Simulation summary

LaGd3Y4Bi4 [C2/m] by hybrid DFT (HSE06) → conventional cell volume (24 atoms) 725.7 Å³, volume per atom 30.24 Å³
Co6Mo6C [#227] by DFT (r2SCAN) → unit-cell volume (Z = 8) 1291 Å³
WPt3 [P63/mmc] by hybrid DFT (HSE06) → unit cell volume (8 atoms) 120.9 Å³, volume per atom 15.12 Å³
WLu6O12 [#148] by r2SCAN+rVV10 → conventional cell volume (hexagonal axes, Z = 3) 727.3 Å³
Mg2Co3Cu3C2 [P-4m2] by DFT (r2SCAN) (remark: doubtful: a missing or small moment may come from starting with too little spin, or none) → conventional cell volume 111.5 Å³, number of atoms in the cell 10
SnGeSe4 [#65] by DFT-PBE → unit-cell volume 319.5 Å³, number of formula units Z 2
NiSn2 [Pnnm] by DFT (r2SCAN) → unit cell volume 125.6 Å³, number of formula units Z 2
LiMg5Nb5O21S [#9] by r2SCANh → cell volume V (Z = 4) 1727 Å³, volume per atom 13.08 Å³
half-Heusler BiPdLu by DFT-PBEsol → volume of the conventional unit cell 282.3 Å³, number of formula units Z 4
LiNaCsP [#160] by DFT (r2SCAN) → unit cell volume (hexagonal axes, Z = 3) 368.1 Å³
AlGeSe [#164] by r2SCAN+D4 → unit cell volume (6 atoms) 154.1 Å³
Ni2GeSi [#11] by DFT-PBE → conventional cell volume 103.9 Å³, number of formula units Z 2, volume per atom 12.99 Å³